{"formula": "hexagonal WSi₂N₄", "sg": "#194", "xc": "DFT-PBE", "cell volume (Z = 2) [Å³]": 160.3}
{"formula": "rhombohedral IrMgY₂NaH₁₂", "sg": "#160", "xc": "r2SCANh", "cell volume (hexagonal axes, 51 atoms) [Å³]": 509.0}
{"formula": "rhombohedral WTiGe", "sg": "#160", "xc": "r2SCAN+rVV10", "cell volume (hexagonal axes) [Å³]": 142.6, "number of atoms in the cell": 9}
{"formula": "tetragonal Sn₅GaMg₄", "sg": "#123", "xc": "DFT-PBEsol", "cell volume [Å³]": 230.8, "number of formula units Z": 1}
{"formula": "monoclinic AuAg₅Pd₈", "sg": "#12", "xc": "EAM (force field)", "cell volume (28 atoms) [Å³]": 435.2}
{"formula": "tetragonal TiSe₂", "sg": "#122", "xc": "DFT-PBEsol", "cell volume (12 atoms) [Å³]": 323.3}
{"formula": "MgCoNiAl", "sg": "F-43m", "xc": "DFT-r2SCAN", "cell volume (Z = 4) [Å³]": 200.6}
{"formula": "Hf3Ni4Si4", "sg": "Immm", "xc": "vdW-DF2", "cell volume (22 atoms) [Å³]": 327.9}
{"formula": "trigonal Ba₃N₂", "sg": "#164", "xc": "SOGGA", "cell volume (5 atoms) [Å³]": 141.0, "volume per atom [Å³]": 28.19}
{"formula": "Ni2GeSi", "sg": "P21/m", "xc": "DFT-PBE", "cell volume [Å³]": 104.0, "number of formula units Z": 2}
{"formula": "Mn2Fe3Pt2Ni", "sg": "Pmm2", "xc": "DFT-HSE06", "remark": "not the ground state; doubtful: it relaxed to a cell whose proportions differ from the given one's by over 8%", "cell volume (Z = 1) [Å³]": 112.9}
{"formula": "tetragonal SnLi₈", "sg": "#139", "xc": "DFT-r2SCAN", "cell volume [Å³]": 347.5, "number of formula units Z": 2, "volume per atom [Å³]": 19.31}
{"formula": "orthorhombic SnCu₆Sb", "sg": "#25", "xc": "BLYP", "remark": "doubtful: it relaxed to a cell whose proportions differ from the given one's by over 8%", "cell volume (8 atoms) [Å³]": 128.8, "volume per atom [Å³]": 16.10}
{"formula": "trigonal Mg₂RaSb₂", "sg": "#164", "xc": "r2SCAN+rVV10", "cell volume (Z = 1) [Å³]": 167.2}
{"formula": "cubic SnRh₂Y", "sg": "#225", "xc": "DFT-PBE", "cell volume [Å³]": 294.6, "number of formula units Z": 4, "volume per atom [Å³]": 18.41}
{"formula": "tetragonal PtNi", "sg": "#129", "xc": "DFT-r2SCAN", "cell volume [Å³]": 52.20, "number of formula units Z": 2}
{"formula": "TiWO5", "sg": "I4mm", "xc": "DFT-PBEsol", "cell volume (Z = 2) [Å³]": 242.0, "volume per atom [Å³]": 17.29}
{"formula": "monoclinic Zn₁₅MgSi₈O₃₂", "sg": "#5", "xc": "r2SCANh", "cell volume [Å³]": 1260, "number of atoms in the cell": 112}
{"formula": "trigonal AlW₂", "sg": "#164", "xc": "r2SCAN+rVV10", "cell volume (Z = 1) [Å³]": 45.85}
{"formula": "tetragonal YTeI", "sg": "#129", "xc": "PET-OMat-S+D3(BJ) (machine-learned potential)", "cell volume (Z = 2) [Å³]": 183.3}
{"formula": "MoCu2Al", "sg": "P4/mmm", "xc": "SevenNet-l3i5 (machine-learned potential)", "cell volume (4 atoms) [Å³]": 54.59}
{"formula": "Cu", "xc": "vdW-DF", "cell volume (4 atoms) [Å³]": 50.06}
{"formula": "trigonal Sn₂TiSe₆", "sg": "#162", "xc": "rVV10", "cell volume (Z = 1) [Å³]": 231.4}
{"formula": "paraelectric Al₂BaO₄", "xc": "DFT-HSE06", "cell volume (14 atoms) [Å³]": 208.7}
{"formula": "monoclinic RbKCs₆Br₄I₄", "sg": "#12", "xc": "PBEsol+D3(BJ)", "cell volume (32 atoms) [Å³]": 1455}
{"formula": "tetragonal Hg₃LiPd₂Y₆", "sg": "#107", "xc": "MACE-MPA-0 (machine-learned potential)", "cell volume [Å³]": 582.4, "number of formula units Z": 2}
{"formula": "Na3Cr3TiS8", "sg": "R-3m", "xc": "DFT-r2SCAN", "cell volume (hexagonal axes, Z = 3) [Å³]": 848.7}
{"formula": "tetragonal EuCa₃Sb₂O", "sg": "#107", "xc": "r2SCAN+rVV10", "cell volume (Z = 2) [Å³]": 362.0, "volume per atom [Å³]": 25.86}
{"formula": "Nb4CuGe", "sg": "I422", "xc": "DFT-r2SCAN", "cell volume (Z = 2) [Å³]": 198.2}
{"formula": "rhombohedral SnHgNa₂Cl₆", "sg": "#146", "xc": "PET-MAD-S 1.6 (machine-learned potential)", "cell volume (hexagonal axes, 30 atoms) [Å³]": 797.2}
{"formula": "3R-MoS2", "sg": "R3m", "xc": "r2SCAN+rVV10", "cell volume (hexagonal axes, 9 atoms) [Å³]": 162.1}
{"formula": "1T-TaTe2", "sg": "P-3m1", "xc": "rVV10", "cell volume (3 atoms) [Å³]": 84.58}